Calculated properties

Task: estimate the DFT-r2SCAN result for Rb3CuTiSe4 (P2/c).
Answer: theoretical least direct gap 1.76 eV

Q: What does r2SCAN+rVV10 give for Na5C2N7 (Cm)?
A: The formation energy is -0.4 eV/atom.

Q: What does rev-vdW-DF2 give for a sheet of GeBiSbTe4 (R3m) (1L) (remark: doubtful)?
A: The cleavage energy is 0.4 J/m2.

Task: estimate the GW (G0W0 from PBE) result for InNaS2 (R-3m).
Answer: theoretical band gap 2.9 eV
Experimentally, InNaS2 (R-3m) has a band gap of 2.3 eV.

Q: What does HSE06+D3 give for NbSeBr (R3m)?
A: The volume is 21 Å³/atom.

Q: What does DFT-r2SCAN give for InBiAg2S4 (P2/m)?
A: The density is 6.57 g/cm³, the energy above competing phases is 40 meV/atom, the cohesive energy is 3.19 eV/atom and the states at Fermi level is 0.06 per eV per atom.

Q: What does DFT-r2SCAN give for KCd(NO2)3 (R3)?
A: The net magnetic moment is 0.0 μB/atom.

Q: What does DFT (LDA) give for a sheet of 3R-tungsten disulphide (R3m) (2-layer stack)?
A: The cleavage energy is 0.2 J/m2.